First-principles data

BaBi₇O₂₁Rb₆ (R3̄, #148) was studied in r²SCAN, where its cell volume V (hexagonal axes, 105 atoms) equals 1604 Å³.
Within PET-MAD-S 1.6 (machine-learned potential), Ca3AsCl3 (Pm-3m) is found to have a unit cell volume (Z = 1) of 190.0 Å³ and a volume per atom of 27.14 Å³.
Cs₃F₇Pb₂ (Pc, #7) was studied in r²SCAN, where its unit-cell volume (Z = 4) equals 1134 Å³ and its volume per atom equals 23.63 Å³.
α-SnSe (Pnma) was studied in rev-vdW-DF2, where its cell volume equals 218.8 Å³ and its number of atoms in the cell equals 8.
Within PBE, Mn₃Sn₂Ti₃ (P6̄m2, #187) (remark: doubtful) is found to have a unit-cell volume of 131.9 Å³ and a number of atoms in the cell of 8.
Within HSE06+D3, Ga₂Se₄Zn (C2/m, #12) is found to have a unit cell volume (28 atoms) of 628.3 Å³.
Within r2SCAN+rVV10, Na₅Te₃ (I4/m, #87) is found to have a volume of the conventional unit cell (Z = 4) of 1072 Å³.
B₆N₅Sb (Amm2, #38) was studied in GFN1-xTB (tight binding), where its volume of the conventional unit cell (24 atoms) equals 249.5 Å³.